DFT results

When V₂RbBr₆ (C2/m) is calculated with r2SCAN+U+rVV10, the bulk elastic modulus is 19 GPa.
When MgMoO4 (Cmcm) is calculated with DFT (r2SCAN), the bulk elastic modulus is 65 GPa.
We ran DFT (r2SCAN) on L12 Co₃V and found that its bulk elastic modulus is 223 GPa.
We ran DFT (r2SCAN) on Ti8Ru3Pd (P4/mmm) and found that its bulk elastic modulus is 169 GPa.
When SiGeS2Se2 (Imma) is calculated with DFT (LDA), the bulk elastic modulus is 22 GPa.
We ran DFT (PBEsol) on ordered Hf₀.₅Ti₀.₅N (R3̄m) and found that its bulk elastic modulus is 281 GPa.
We ran DFT (r2SCAN) on Au₆RhBa₁₂ (R3̄) and found that its bulk elastic modulus is 21 GPa.
We ran DFT (r2SCAN) on AlAg₂F₅ (Immm) and found that its bulk elastic modulus is 75 GPa.
When Cr₄K₄Te₇Se (R3m) is calculated with r2SCAN+rVV10, the bulk elastic modulus is 40 GPa.
We ran r2SCAN+rVV10 on AgCu2NbSe4 (P-42m) and found that its bulk elastic modulus is 35 GPa.
We ran DFT (r2SCAN) on Hf₆BaN₉ (P2/m) and found that its bulk elastic modulus is 159 GPa.
We ran DFT (PBEsol) on RbSnP (P3m1) and found that its bulk elastic modulus is 30 GPa.